Computed values

## ScW/a-Al2O3 interface
r²SCAN with HSE06 band edges results
remark: a learned potential made the glass; doubtful
hole barrier: 4.96 eV

## crystalline Zr3MoN4/a-Al2O3 interface, interfacial oxygen 7 nm⁻²
r²SCAN with HSE06 band edges results
remark: a learned potential made the glass; doubtful
hole barrier: 3.091 eV

## BiOCl monolayer in contact with TaN(110)
r²SCAN+rVV10 with HSE06 band edges results
remark: the sheet didn't stay whole; this method failed a lab check: a barrier's change between two contacts, against spectra
hole barrier: 3.68 eV

## crystalline Nb3HfN4 on amorphous HfO2
r²SCAN with HSE06 band edges results
remark: a learned potential made the glass; doubtful
hole barrier: 4.386 eV

## crystalline AgTa/a-Al2O3 interface, interfacial oxygen 4.5 nm⁻²
r²SCAN with HSE06 band edges results
remark: a learned potential made the glass; doubtful
hole barrier: 4.156 eV

## CaSi/a-ZrO2 interface
r²SCAN with HSE06 band edges results
remark: a learned potential made the glass; doubtful
hole barrier: 4.342 eV

## a-Al0.6La0.4O0.91N0.39/GaN gate stack
r²SCAN with hybrid band edges results
remark: a learned potential made the glass
hole barrier: -0.461 eV

## CdSr/a-ZrO2 interface
r²SCAN with HSE06 band edges results
remark: a learned potential made the glass; doubtful
hole barrier: 4.356 eV

## NiSb2(110)/Bi2Se3O10(100)
r²SCAN+rVV10 with HSE06 band edges results
remark: this method failed a lab check: a barrier's change between two metals on one substrate
hole barrier: 2.83 eV

## Co2FeAl(111)/Ge4As2Te7(0001)
r²SCAN+rVV10 with HSE06 band edges results
remark: this method failed a lab check: a barrier's change between two metals on one substrate
hole barrier: 0.22 eV

## crystalline ScWN2/a-Al2O3 interface, interfacial oxygen 2 nm⁻²
r²SCAN with HSE06 band edges results
remark: a learned potential made the glass; doubtful
hole barrier: 3.896 eV

## Zr3In/a-SiO2 interface
r²SCAN with HSE06 band edges results
remark: a learned potential made the glass; doubtful
hole barrier: 5.36 eV